When Ca₂Ag₃Au in Cm is calculated with r2SCAN meta-GGA, the 450 nm reflectance is 66 %, the 550 nm reflectance is 73 %, the 633 nm reflectance is 68 % and the 650 nm reflectance is 66 %.

We ran r2SCAN meta-GGA on ScMgHf in P4/nmm and found that its 450 nm reflectance is 49 %, its 550 nm reflectance is 61 %, its 633 nm reflectance is 64 % and its 650 nm reflectance is 64 %.

We ran r2SCAN meta-GGA on Sc6Ge2PS3 in C2/m and found that its 450 nm reflectance is 36 %, its 550 nm reflectance is 40 %, its 633 nm reflectance is 42 % and its 650 nm reflectance is 42 %.

We ran r2SCAN meta-GGA on Sc₂RhPt in P4/mmm and found that its 450 nm reflectance is 26 %, its 550 nm reflectance is 45 %, its 633 nm reflectance is 62 % and its 650 nm reflectance is 63 %.

We ran r2SCAN meta-GGA on Sc6RuIr5 in Cmmm and found that its 450 nm reflectance is 33 %, its 550 nm reflectance is 52 %, its 633 nm reflectance is 64 % and its 650 nm reflectance is 66 %.

We ran r2SCAN meta-GGA on Sr2Pd4Ga3 in Cmce and found that its 450 nm reflectance is 45 %, its 550 nm reflectance is 57 %, its 633 nm reflectance is 59 % and its 650 nm reflectance is 59 %.

When Y6Bi5Te in C2/m is calculated with r2SCAN+rVV10, the 450 nm reflectance is 40 %, the 550 nm reflectance is 41 %, the 633 nm reflectance is 40 % and the 650 nm reflectance is 40 %.

We ran r2SCAN meta-GGA on Y₂AuGa₃ in Fmmm and found that its 450 nm reflectance is 45 %, its 550 nm reflectance is 47 %, its 633 nm reflectance is 54 % and its 650 nm reflectance is 56 %.